When SrAg2S2 (P-3m1) is calculated with r2SCAN, the vibrational free energy F_vib at T = 50 K is 24 meV per atom, the vibrational free energy F_vib at T = 100 K is 17 meV per atom, the vibrational free energy F_vib at T = 200 K is -9 meV per atom, the vibrational free energy F_vib at T = 298 K is -47 meV per atom, the vibrational free energy F_vib at T = 600 K is -205 meV per atom and the vibrational free energy F_vib at T = 1000 K is -475 meV per atom. When Cu2 In2 S1 Te3 (C2) is calculated with AMSET without the carriers' screening of phonons (r2SCAN's bands fitted to HSE06's, with spin-orbit coupling), the POP share of the total hole scattering rate at 600 K (pure crystal) is 94 %, the best-to-worst-axis S²σ ratio at 600 K from AMSET, at the hole concentration that maximises the best-axis S²σ is 1.3, the doping-optimised p-type AMSET power factor along the most favourable axis at 600 K is 25.5 μW/(cm K²), the p-type conductivity at p = 10¹⁹ cm⁻³ and 600 K (AMSET) is 70 S/cm and the hole mobility at p = 10¹⁹ cm⁻³ and 600 K (AMSET) is 44 cm²/Vs. We ran r2SCAN on CuPt-ordered In0.5Ga0.5P and found that its magnetic moment per atom is 0.00 Bohr magnetons per atom. When the (11-20) surface plane of Al2 B1 Fe6 (P-62m) (terminated by Fe over 2 Fe and, on the other side, terminated by 2 Fe over Al2B) is calculated with r2SCAN, the mean E_surf is 2.16 J/m² and the directionally averaged mean tensile surface stress f is 0.6 N/m. When C40H24CuN6O6 (P-1) is calculated with r2SCAN+rVV10, the ratio of bulk modulus to shear modulus is 3.21, the longitudinal sound velocity vL is 4.01 km s⁻¹, the S-wave velocity VS is 1.88 km s⁻¹, the average sound velocity is 2.12 km s⁻¹, the Debye temperature θD is 288 K and the κph,min is 0.90 W m-1 K-1. When the (101) surface plane of Al4 Ba1 (I4/mmm) (terminated by half a plane of Ba over Al) is calculated with r2SCAN, the Ba surface-atom displacement along the outward normal, referenced to the slab center is -0.07 Å. We ran AK13 on C4 Si3 Ti1 (P-4m2) and found that its direction-averaged hole mass mh (harmonic mean) is 0.710 m_e. We ran r2SCAN on the (111) surface plane of Ag1 Cu4 Sm1 (F-43m) (terminated by 3 Cu over Ag) and found that its work function Φ is 4.22 eV. When Ag1 Al2 Cu1 Te4 (I-42m) is calculated with r2SCAN + SOC (remark: The undoped crystal's own electrons and holes change the coefficient by 10 μV/K or more up to 10¹⁸ per cm³ at 900 K, and the second set's often at heavier doping and lower temperature too. Those values hang on the gap, and on giving electrons and holes the same relaxation time. r2SCAN usually makes a gap too narrow. HSE06 gives these bands a gap of 1.30 eV), the thermopower S (undoped, T = 600 K) is -419 μV K⁻¹ and the thermopower S (undoped, T = 900 K) is -292 μV K⁻¹. We ran r2SCAN on GdFeNi4 (Pmma) and found that its E_f is -0.26 eV per atom. We ran r2SCAN on Ag1 Al1 Mg2 S4 (I-42m) (temp. 600 K) and found that its frequency at 50% cumulative lattice thermal conductivity for 100 nm grains is 90 1/cm and its frequency at 90% cumulative lattice thermal conductivity for 100 nm grains is 229 1/cm. We ran r2SCAN on Ba1 Ga1 Sn2 (P2_1/m) and found that its 5p-projected electron count per Ba site in the occupied bands is 6.0, its DOS-weighted average of E − EF over occupied Ba 5p states is -14.38 eV, its 4s-projected electron count per Ga site in the occupied bands is 1.2, its DOS-weighted average of E − EF over occupied Ga 4s states is -6.82 eV, its 4p-projected electron count per Ga site in the occupied bands is 2.3 and its DOS-weighted average of E − EF over occupied Ga 4p states is -3.70 eV.